Simulation summary

crystal; symmetry; system; theory; remark; result
amorphous Al₀.₇₆Ta₀.₂₄O₁.₇₄; -; -; r²SCAN+rVV10; a learned potential made the glass; "density ρ 4.848 g/cm^3; tensile modulus 142.290 GPa; mean cation coordination number 4.880; average bond length 1.858 Å; formation energy per atom -3.155 eV/atom"
delafossite ScCuO₂; R3̄m; (112̄0) face, 4.8 Å thin film; r²SCAN+D3(BJ)-ATM; -; γ_surf 1.5 J m⁻²